With DFT-r2SCAN, we obtain for SrIr3Si2 (space group P6/mmm, No. 191) a Sr 4d PDOS at E_F (states/eV/Sr atom) of 0.19, an Ir 5d PDOS at E_F (states/eV/Ir atom) of 0.32 and a Si 3p PDOS at E_F (states/eV/Si atom) of 0.20.

Calculations on Al5S8 (space group F-43m) with DFT-r2SCAN yield an Al 3p PDOS at E_F (states/eV/Al atom) of 0.021 and a S 3p PDOS at E_F (states/eV/S atom) of 0.58.

With DFT-r2SCAN, we obtain for Pt7SnP2 (space group I4/mmm, No. 139) a Pt 5d PDOS at E_F (states/eV/Pt atom) of 0.18, a Sn 5s PDOS at E_F (states/eV/Sn atom) of 0.057, a Sn 5p PDOS at E_F (states/eV/Sn atom) of 0.16 and a P 3p PDOS at E_F (states/eV/P atom) of 0.20.

With DFT-r2SCAN, we obtain for Y2Ni3Al (space group P63/mmc, No. 194) an Y 4d PDOS at E_F (states/eV/Y atom) of 0.64, a Ni 3d PDOS at E_F (states/eV/Ni atom) of 0.54 and an Al 3p PDOS at E_F (states/eV/Al atom) of 0.87.

Calculations on Cu2PtAl (space group F-43m) with DFT-r2SCAN yield a Cu 3d PDOS at E_F (states/eV/Cu atom) of 0.11, a Pt 5d PDOS at E_F (states/eV/Pt atom) of 0.26 and an Al 3p PDOS at E_F (states/eV/Al atom) of 0.38.

Calculations on La3Ru2Au (space group P4/mmm, No. 123) with DFT-r2SCAN yield a La 5d PDOS at E_F (states/eV/La atom) of 0.29, a La 4f PDOS at E_F (states/eV/La atom) of 0.039, a Ru 4d PDOS at E_F (states/eV/Ru atom) of 0.33 and an Au 5d PDOS at E_F (states/eV/Au atom) of 0.031.

With DFT-r2SCAN, we obtain for Sr2Mg16Al (space group R3m) a Sr 4d PDOS at E_F (states/eV/Sr atom) of 1.04 and an Al 3p PDOS at E_F (states/eV/Al atom) of 0.59.

With DFT-r2SCAN, we obtain for YbSi2 (space group P6/mmm) an Yb 5d PDOS at E_F (states/eV/Yb atom) of 0.28, an Yb 4f PDOS at E_F (states/eV/Yb atom) of 0.38 and a Si 3p PDOS at E_F (states/eV/Si atom) of 0.16.

Calculations on AuBi (space group Fm-3m, No. 225) with r²SCAN+rVV10 yield an Au 5d PDOS at E_F (states/eV/Au atom) of 0.11, a Bi 6s PDOS at E_F (states/eV/Bi atom) of 0.018 and a Bi 6p PDOS at E_F (states/eV/Bi atom) of 0.68.

Calculations on Hf4Al3C6 (space group P63/mmc, No. 194) with DFT-r2SCAN yield a Hf 5d PDOS at E_F (states/eV/Hf atom) of 0.14, an Al 3p PDOS at E_F (states/eV/Al atom) of 0.004 and a C 2p PDOS at E_F (states/eV/C atom) of 0.037.

Calculations on La5Au2Sb (space group I4/mcm, No. 140) with DFT-r2SCAN yield a La 5d PDOS at E_F (states/eV/La atom) of 1.09, a La 4f PDOS at E_F (states/eV/La atom) of 0.12, an Au 5d PDOS at E_F (states/eV/Au atom) of 0.089, a Sb 5s PDOS at E_F (states/eV/Sb atom) of 0.028 and a Sb 5p PDOS at E_F (states/eV/Sb atom) of 0.16.

Calculations on Sn3SeS2 (space group C2/c) with r²SCAN+rVV10 yield a Sn 5s PDOS at E_F (states/eV/Sn atom) of 0.001, a Sn 5p PDOS at E_F (states/eV/Sn atom) of 0.002, a Se 4p PDOS at E_F (states/eV/Se atom) of 0.001 and a S 3p PDOS at E_F (states/eV/S atom) of 0.001.

Calculations on TiNi4Si2 (space group P42/mnm, No. 136) with DFT-r2SCAN yield a Ti 3d PDOS at E_F (states/eV/Ti atom) of 1.28, a Ni 3d PDOS at E_F (states/eV/Ni atom) of 0.61 and a Si 3p PDOS at E_F (states/eV/Si atom) of 0.30.

With r²SCAN+rVV10, we obtain for Au2InGeTe4 (space group I-4, No. 82) an Au 5d PDOS at E_F (states/eV/Au atom) of 0.16, an In 5s PDOS at E_F (states/eV/In atom) of 0.022, an In 5p PDOS at E_F (states/eV/In atom) of 0.093, a Ge 4s PDOS at E_F (states/eV/Ge atom) of 0.59, a Ge 4p PDOS at E_F (states/eV/Ge atom) of 0.066 and a Te 5s PDOS at E_F (states/eV/Te atom) of 0.019.

With r²SCAN+rVV10, we obtain for MnSbS3 (space group Pnma, No. 62) a Mn 3d PDOS at E_F (states/eV/Mn atom) of 0.16, a Sb 5s PDOS at E_F (states/eV/Sb atom) of 0.003, a Sb 5p PDOS at E_F (states/eV/Sb atom) of 0.028 and a S 3p PDOS at E_F (states/eV/S atom) of 0.084.

Calculations on YMg8Zn4 (space group I4/mmm, No. 139) with DFT-r2SCAN yield an Y 4d PDOS at E_F (states/eV/Y atom) of 0.99 and a Zn 3d PDOS at E_F (states/eV/Zn atom) of 0.005.

Calculations on BaHfZnAs3 (space group P21/m, No. 11) with r²SCAN+rVV10 yield a Ba 5d PDOS at E_F (states/eV/Ba atom) of 0.14, a Hf 5d PDOS at E_F (states/eV/Hf atom) of 0.21, a Zn 3d PDOS at E_F (states/eV/Zn atom) of 0.023, an As 4s PDOS at E_F (states/eV/As atom) of 0.009 and an As 4p PDOS at E_F (states/eV/As atom) of 0.59.

Calculations on ordered Ti3Ga0.5Al0.5 (space group P-6m2, No. 187) with DFT-r2SCAN yield a Ti 3d PDOS at E_F (states/eV/Ti atom) of 0.45, a Ga 4s PDOS at E_F (states/eV/Ga atom) of 0.011, a Ga 4p PDOS at E_F (states/eV/Ga atom) of 0.064 and an Al 3p PDOS at E_F (states/eV/Al atom) of 0.085.

With DFT-r2SCAN, we obtain for Ba3Ga3Si (space group Imm2, No. 44) a Ba 5d PDOS at E_F (states/eV/Ba atom) of 0.49, a Ga 4s PDOS at E_F (states/eV/Ga atom) of 0.014, a Ga 4p PDOS at E_F (states/eV/Ga atom) of 0.46 and a Si 3p PDOS at E_F (states/eV/Si atom) of 0.22.

Calculations on Cr2B (space group C2/m) with DFT-r2SCAN yield a Cr 3d PDOS at E_F (states/eV/Cr atom) of 0.93 and a B 2p PDOS at E_F (states/eV/B atom) of 0.050.

Calculations on HfMnSi (space group Pnma, No. 62) with DFT-r2SCAN yield a Hf 5d PDOS at E_F (states/eV/Hf atom) of 0.30, a Mn 3d PDOS at E_F (states/eV/Mn atom) of 0.32 and a Si 3p PDOS at E_F (states/eV/Si atom) of 0.055.

With DFT-r2SCAN, we obtain for CrRh8Pt2 (space group C2/m) a Cr 3d PDOS at E_F (states/eV/Cr atom) of 0.81, a Rh 4d PDOS at E_F (states/eV/Rh atom) of 1.11 and a Pt 5d PDOS at E_F (states/eV/Pt atom) of 0.79.

With DFT-r2SCAN, we obtain for NbVFe (space group Amm2, No. 38) a Nb 4d PDOS at E_F (states/eV/Nb atom) of 0.68, a V 3d PDOS at E_F (states/eV/V atom) of 0.62 and a Fe 3d PDOS at E_F (states/eV/Fe atom) of 0.48.

Calculations on La2Co3Si (space group R-3m, No. 166) with DFT-r2SCAN yield a La 5d PDOS at E_F (states/eV/La atom) of 0.38, a La 4f PDOS at E_F (states/eV/La atom) of 0.081, a Co 3d PDOS at E_F (states/eV/Co atom) of 0.56 and a Si 3p PDOS at E_F (states/eV/Si atom) of 0.20.